β-MgMoO<sub>4</sub>, under biaxial strain of -2.25% in the (001) plane / PBEsol / energy relative to the unstrained cell 7.855 meV/atom / mean in-plane stress, positive in tension -3.819 GPa
In2S2Se [C2/c], (001) surface, 14.9 Å film / TM / surface ionization energy 6.4 eV
tetragonal RbNa<sub>2</sub>AsO<sub>4</sub> [#121] / r²SCAN / magnetic moment 0.0 μB/atom
monoclinic CuMg(SeO<sub>4</sub>)<sub>2</sub> [#14] / r²SCAN / vibrational free energy (50 K) 76 meV/atom / vibrational free energy (100 K) 74 meV/atom / vibrational free energy (200 K) 65 meV/atom / vibrational free energy (298 K) 49 meV/atom / vibrational free energy (600 K) -34 meV/atom / vibrational free energy (1000 K) -198 meV/atom
orthorhombic K<sub>2</sub>PdO<sub>2</sub> [#71] / r²SCAN / bulk over shear modulus 3.09 / longitudinal sound speed 4.52 km/s / transverse sound speed 2.15 km/s / mean sound speed 2.42 km/s / Debye temperature 285 K / minimum lattice thermal conductivity 0.77 W/(m K)
monoclinic Sc<sub>2</sub>Se<sub>3</sub> [#12], electrons as charge carriers / r²SCAN + SOC (remark: The undoped crystal's own electrons and holes change the coefficient by 10 μV/K or more up to 10¹⁸ per cm³ at 900 K, and the second set's often at heavier doping and lower temperature too. Those values hang on the gap, and on giving electrons and holes the same relaxation time. r2SCAN usually makes a gap too narrow. HSE06 gives these bands a gap of 1.24 eV) / Seebeck coefficient at 900 K (doping 1e+18 per cm³) -364 μV/K / Seebeck coefficient at 900 K (doping 1e+19 per cm³) -457 μV/K / Seebeck coefficient at 900 K (doping 1e+20 per cm³) -269 μV/K / Seebeck coefficient at 900 K (doping 1e+21 per cm³) -100 μV/K
rhombohedral Ca<sub>3</sub>Lu<sub>4</sub>O<sub>9</sub> [#146], neutral interstitial Lu (Lu<sub>i</sub>), 32-atom supercell, referenced to the pure elements / r²SCAN / formation energy 2.0 eV
zinc-blende AlSb (110) covered by hexagonal BN (0001) / r²SCAN+rVV10 / work of separation 0.222 J/m² / shortest distance across 3.59 Å / interface dipole -0.227 eV
trigonal CrMnGaC [#164] / r²SCAN / bulk modulus 154 GPa
orthorhombic Ag<sub>5</sub>Zn<sub>3</sub> [#65] / r²SCAN / plasma frequency 8.39 eV / rms Fermi velocity 12.9 ×10⁵ m/s / resistivity times mean free path 9.36 ×10⁻¹⁶ Ω m² / lowest plasma frequency 7.67 eV / highest plasma frequency 9.04 eV / resistivity times mean free path along best axis 8.18 ×10⁻¹⁶ Ω m²
Ba3Sc2O6 [I4/mmm], electrons / HSE06 + SOC / Seebeck coefficient at 900 K (doping 1e+18 per cm³) -634 μV/K / Seebeck coefficient at 900 K (doping 1e+19 per cm³) -435 μV/K / Seebeck coefficient at 900 K (doping 1e+20 per cm³) -237 μV/K / Seebeck coefficient at 900 K (doping 1e+21 per cm³) -59 μV/K
triclinic C<sub>12</sub>H<sub>16</sub>MoO<sub>7</sub>P [#2] / r²SCAN+rVV10 / energy above hull 272 meV/atom / cohesive energy 4.75 eV/atom / density 1.90 g/cm³
rhombohedral GaIn<sub>4</sub>AsSb<sub>4</sub> [#160], +1.5% strain applied along the [0001] axis / OFR2 / calculated band gap 0.0 eV
Ni3Si [Pm-3m] / r²SCAN / shear modulus 117 GPa / Young's modulus 303 GPa [measured: Young's modulus = 139.3 GPa]
monoclinic ScIn<sub>2</sub>GaN<sub>4</sub> [#12], under biaxial strain of +3% in the (010) plane / r²SCAN (remark: doubtful) / mean electronic relative permittivity 9.104 / long-wavelength refractive index (mean over directions) 3.017
amorphous Ge44Sb14Te31Se11 / r²SCAN+rVV10 (remark: a learned potential made the glass; its conductivities tend to be high) / Cahill-Pohl minimum thermal conductivity at 300 K 0.33 W/(m K) / Cahill-Pohl minimum thermal conductivity at high temperature 0.33 W/(m K) / longitudinal speed of sound 2.71 km/s / transverse speed of sound 1.51 km/s
tetragonal RhIr<sub>2</sub> [#123] / r²SCAN / unscreened plasma energy of free electrons 9.42 eV / least unscreened plasma energy over polarisations 8.87 eV / plasmonic quality −ε1/ε2 at 633 nm 0.71 / sunlight absorbed by an opaque piece 19 % / daylight through a 10 nm film 8 % / width of hyperbolic range 0.00 eV
Ca4Rh7Sb6 [Im-3m] / r²SCAN / calculated band gap 0.0 eV
Sc<sub>x</sub>Np<sub>1−x</sub>N (x = 0.733) [#225], random substitutional alloy / r²SCAN / formation energy -2.0 eV/atom
hcp Hf [P63/mmc], (10-11) surface, ending in Hf over Hf / r²SCAN / tensile surface stress averaged over directions 1.7 N/m
Cu2HfTe3 [C2/m], holes / HSE06 + SOC / highest power factor over relaxation time (300 K) 3.2 ×10¹⁰ W/(m K² s) / highest power factor over relaxation time (600 K) 9.3 ×10¹⁰ W/(m K² s) / highest power factor over relaxation time (900 K) 17 ×10¹⁰ W/(m K² s)
orthorhombic HfZr<sub>6</sub>Nb [#38] / r²SCAN / shear modulus 28.9 GPa / Young's modulus 79.3 GPa / Poisson ratio 0.37 / density 7.56 g/cm³ / hydrostatic bulk modulus 102 GPa / universal anisotropy index 1.2
hexagonal perovskite BaVS<sub>3</sub>, (10-10)-oriented surface, BaS termination above 2 S / r²SCAN / outer atoms move out from slab middle (S) 0.02 Å / outer atoms move out from slab middle (Ba) -0.36 Å
tetragonal Cs<sub>2</sub>(N<sub>3</sub>)I [#127] / HSE06 / calculated band gap 5.3 eV